DFT results

Calculations on Pt7SnP2 [No. 139] with r²SCAN yield a cell volume V of 316.0 Å³, a number of formula units Z of 2 and a volume per atom of 15.80 Å³. Calculations on HfNi3 [No. 59] with PET-OMat-S (machine-learned potential) yield a cell volume V (8 atoms) of 103.7 Å³.